Computed values

formula & space group & method & result \\
\hline
Ag$_{4}$Mg$_{5}$Sr$_{2}$ & Immm & r²SCAN & PDOS(E$_{F}$) of strontium 4d orbitals per eV per atom of Sr 0.90; PDOS(E$_{F}$) of silver 4d orbitals per eV per atom of Ag 0.027 \\
Ba4LaTa10O30 & Imm2 & r²SCAN & PDOS(E$_{F}$) of barium 5d orbitals per eV per atom of Ba 0.011; PDOS(E$_{F}$) of lanthanum 5d orbitals per eV per atom of La 0.063; PDOS(E$_{F}$) of lanthanum 4f orbitals per eV per atom of La 0.044; PDOS(E$_{F}$) of tantalum 5d orbitals per eV per atom of Ta 0.40; PDOS(E$_{F}$) of oxygen 2p orbitals per eV per atom of O 0.010 \\
Sn$_{3}$Ir$_{4}$MgSr$_{2}$ & P$\bar{4}$m2 & r²SCAN & PDOS(E$_{F}$) of strontium 4d orbitals per eV per atom of Sr 0.30; PDOS(E$_{F}$) of iridium 5d orbitals per eV per atom of Ir 0.38; PDOS(E$_{F}$) of tin 5s orbitals per eV per atom of Sn 0.058; PDOS(E$_{F}$) of tin 5p orbitals per eV per atom of Sn 0.30 \\
Rh$_{3}$SrSi$_{2}$ & P6/mmm & r²SCAN & PDOS(E$_{F}$) of strontium 4d orbitals per eV per atom of Sr 0.13; PDOS(E$_{F}$) of rhodium 4d orbitals per eV per atom of Rh 0.32; PDOS(E$_{F}$) of silicon 3p orbitals per eV per atom of Si 0.23 \\
RhAg$_{6}$Br$_{12}$ & R$\bar{3}$ & r2SCAN+rVV10 & PDOS(E$_{F}$) of silver 4d orbitals per eV per atom of Ag 0.41; PDOS(E$_{F}$) of rhodium 4d orbitals per eV per atom of Rh 0.41; PDOS(E$_{F}$) of bromine 4p orbitals per eV per atom of Br 0.46 \\
ZnBa$_{2}$Ge$_{3}$ & Fmmm & r²SCAN & PDOS(E$_{F}$) of barium 5d orbitals per eV per atom of Ba 0.73; PDOS(E$_{F}$) of zinc 3d orbitals per eV per atom of Zn 0.013; PDOS(E$_{F}$) of germanium 4s orbitals per eV per atom of Ge 0.043; PDOS(E$_{F}$) of germanium 4p orbitals per eV per atom of Ge 0.32 \\
CuRuNiGe & F$\bar{4}$3m & r²SCAN & PDOS(E$_{F}$) of nickel 3d orbitals per eV per atom of Ni 0.55; PDOS(E$_{F}$) of ruthenium 4d orbitals per eV per atom of Ru 0.91; PDOS(E$_{F}$) of copper 3d orbitals per eV per atom of Cu 0.17; PDOS(E$_{F}$) of germanium 4s orbitals per eV per atom of Ge 0.014; PDOS(E$_{F}$) of germanium 4p orbitals per eV per atom of Ge 0.10 \\
Pt$_{9}$TiZr$_{2}$ & P4/mmm & r²SCAN & PDOS(E$_{F}$) of zirconium 4d orbitals per eV per atom of Zr 0.13; PDOS(E$_{F}$) of titanium 3d orbitals per eV per atom of Ti 0.95; PDOS(E$_{F}$) of platinum 5d orbitals per eV per atom of Pt 0.044 \\
Y2MnFeCl2 & P3m1 & r2SCAN+rVV10 & PDOS(E$_{F}$) of yttrium 4d orbitals per eV per atom of Y 0.15; PDOS(E$_{F}$) of manganese 3d orbitals per eV per atom of Mn 0.48; PDOS(E$_{F}$) of iron 3d orbitals per eV per atom of Fe 0.50; PDOS(E$_{F}$) of chlorine 3p orbitals per eV per atom of Cl 0.008 \\
WV$_{6}$Ge & Amm2 & r²SCAN & PDOS(E$_{F}$) of vanadium 3d orbitals per eV per atom of V 1.01; PDOS(E$_{F}$) of tungsten 5d orbitals per eV per atom of W 0.47; PDOS(E$_{F}$) of germanium 4s orbitals per eV per atom of Ge 0.031; PDOS(E$_{F}$) of germanium 4p orbitals per eV per atom of Ge 0.18 \\
Pd$_{5}$NiTi$_{6}$ & C2/m & r²SCAN & PDOS(E$_{F}$) of titanium 3d orbitals per eV per atom of Ti 1.09; PDOS(E$_{F}$) of nickel 3d orbitals per eV per atom of Ni 0.62; PDOS(E$_{F}$) of palladium 4d orbitals per eV per atom of Pd 0.26 \\
Ga$_{4}$YCa & P6/mmm & r²SCAN & PDOS(E$_{F}$) of calcium 3d orbitals per eV per atom of Ca 0.21; PDOS(E$_{F}$) of yttrium 4d orbitals per eV per atom of Y 0.46; PDOS(E$_{F}$) of gallium 4s orbitals per eV per atom of Ga 0.005; PDOS(E$_{F}$) of gallium 4p orbitals per eV per atom of Ga 0.18 \\